Computed values

[r²SCAN] cinnabar-phase cadmium telluride: lowest zone-center optical phonon frequency (negative if imaginary) = 17.11 1/cm
[r2SCAN+rVV10 with dielectric-dependent hybrid r2SCAN band edges] InGaAs2(100) (P-4m2) [zincblende (110)] grown on AgInSe2(110) (I-42d) (remark: not checked against measurements): VBM of InGaAs2 relative to AgInSe2 = 0.58 eV, CBM of InGaAs2 relative to AgInSe2 = 0.13 eV
[r2SCAN+rVV10] C11H9Cl2NO5 (P-1): calculated bandgap = 1.60 eV
[r²SCAN] EuRh2GeSi (I4mm): mean atomic volume = 17.7 Å^3/atom
[MACE-MPA-0 (machine-learned potential)] CaMgZn2Se4 (P1): mean atomic volume = 27.8 Å^3/atom
[PET-OMAD-S (machine-learned potential)] CaPdAgGa (R3m): VRH shear modulus G = 22.47 GPa, Hill-averaged Young's modulus = 59.02 GPa, c11 = 119.9 GPa, c12 = 70.59 GPa, c13 = 27.82 GPa, c33 = 51.00 GPa
[PBEsol] PbSi7 (Cm): calculated bandgap = 0.00 eV
[r2SCAN with HSE06 band edges] Sr2CaBN3 (P4/mmm), Sr vacancy (remark: further charges may be stable): (−1/−2) thermodynamic transition level above the valence band edge = 0.25 eV, (−1/−2) thermodynamic transition level below the conduction band edge = 1.45 eV
[r2SCAN+DMFT at 600 K with a fixed double counting, paramagnetic] B2 VMn, double counting: fixed, bands: r2scan, kelvin: 600: paramagnetic DMFT band gap = 0.0 eV, effective mass enhancement from dynamical mean-field theory = 1.21, max. long-lived local moment mz (DMFT, PM phase) = 0.08 μB, max. local √⟨m_z²⟩ (DMFT) = 1.84 μB
[PBE0] corundum (alumina), vacancy on the oxygen sublattice neighboring fluorine incorporated on the oxygen sublattice: (+3/+2) thermodynamic transition level above the valence band edge = 3.61 eV, (+2/+1) thermodynamic transition level above the valence band edge = 3.99 eV, (+1/0) thermodynamic transition level above the valence band edge = 7.09 eV, (0/−1) thermodynamic transition level above the valence band edge = 7.46 eV
[r2SCAN+rVV10] C24H24N6O8S2Zn (P-1): mean N Bader volume = 13.6 Å³, mean H Bader volume = 4.6 Å³, mean Zn Bader volume = 9.2 Å³, mean C Bader volume = 10.1 Å³, mean O Bader volume = 16.2 Å³, mean S Bader volume = 5.1 Å³
[WC] Cd2PtO4 (Cmmm): compression modulus = 125 GPa
[r²SCAN] LaCuZn (P-6m2): partial DOS of La 5d states at EF per eV and La atom = 1.33, partial DOS of La 4f states at EF per eV and La atom = 0.16, partial DOS of Cu 3d states at EF per eV and Cu atom = 0.080, partial DOS of Zn 3d states at EF per eV and Zn atom = 0.010
[r2SCAN + spin-orbit coupling] Ag4ZrSe4 (I-42m), hole transport: S (600 K, doping 1e+18 cm⁻³) = 706 μV K⁻¹, S (600 K, doping 1e+19 cm⁻³) = 508 μV K⁻¹, S (600 K, doping 1e+20 cm⁻³) = 314 μV K⁻¹, S (600 K, doping 1e+21 cm⁻³) = 139 μV K⁻¹
[LDA] Y2ZnAl (P4/mmm): calculated bandgap = 0.00 eV
[r²SCAN] TiPdZn (Ama2): partial DOS of Ti 3d states at EF per eV and Ti atom = 0.91, partial DOS of Pd 4d states at EF per eV and Pd atom = 0.11, partial DOS of Zn 3d states at EF per eV and Zn atom = 0.011